Simulation summary

Q: What does r2SCAN meta-GGA give for ZnMnGe [P4/nmm]?
A: The density ρ is 6.77 g cm⁻³, the energy above the convex hull of competing phases is 38 meV atom⁻¹, the E_coh per atom is 2.93 eV atom⁻¹ and the total DOS at the Fermi energy is 0.40 per eV per atom.

Task: estimate the DFT (PBEsol) result for In8Pt4Sr3Ba [Cm].
Answer: density ρ 8.965 g cm⁻³, average nearest-neighbor distance ⟨d_NN⟩ 2.856 Å, unit-cell edge length a 8.954 Å, b lattice parameter 15.85 Å, c-axis lattice parameter 5.916 Å and conventional unit cell angle β 112.2 deg

Q: What does r2SCAN meta-GGA give for Ba5Ru2O9(O2) [C2/c]?
A: The density ρ is 6.34 g cm⁻³, the energy above the convex hull of competing phases is -27 meV atom⁻¹ and the E_coh per atom is 5.27 eV atom⁻¹.

Q: What does r2SCAN meta-GGA give for PdLaGe2 [Cmcm]?
A: The density ρ is 7.66 g cm⁻³, the energy above the convex hull of competing phases is -5 meV atom⁻¹, the E_coh per atom is 4.83 eV atom⁻¹ and the total DOS at the Fermi energy is 0.34 per eV per atom.

Task: estimate the r2SCAN meta-GGA result for amorphous Mo79W21 (remark: a learned potential made the glass; some cells are partly ordered).
Answer: density ρ 11.8 g cm⁻³

Task: estimate the r2SCAN meta-GGA result for wurtzite-stannite HgCu2SiS4.
Answer: density ρ 5.24 g cm⁻³, energy above the convex hull of competing phases -1 meV atom⁻¹ and E_coh per atom 3.58 eV atom⁻¹
In the lab, it shows a density of 5.218 g/cm³ (wurtz-stannite, 300 K, X-ray).

Q: What does r2SCAN+rVV10 give for non-crystalline Ti0.65Nb0.35O2.17 (remark: a learned potential made the glass)?
A: The density ρ is 4.165 g cm⁻³, the elastic modulus is 99.487 GPa, the average cation CN is 5.640, the bond length (mean) is 1.950 Å and the E_form is -3.114 eV atom⁻¹.

Task: estimate the r2SCAN meta-GGA result for B2 NiMn.
Answer: density ρ 7.57 g cm⁻³, energy above the convex hull of competing phases -65 meV atom⁻¹, E_coh per atom 4.23 eV atom⁻¹ and total DOS at the Fermi energy 0.51 per eV per atom